[HSE06] 1T-ZrS2, point defect Vac_{Zr}: transition level above valence band (+2/0) = 0.00 eV, transition level below conduction band (+2/0) = 1.71 eV, transition level above valence band (0/-2) = 1.09 eV, transition level below conduction band (0/-2) = 0.63 eV, transition level above valence band (-2/-4) = 1.47 eV, transition level below conduction band (-2/-4) = 0.24 eV
[HSE06 with spin–orbit coupling] KLiSi2O5 [P2_1], electron carriers: highest power factor over relaxation time (300 K) = 3.0 ×10¹⁰ W/(m K² s), highest power factor over relaxation time (600 K) = 8.3 ×10¹⁰ W/(m K² s), highest power factor over relaxation time (900 K) = 15 ×10¹⁰ W/(m K² s)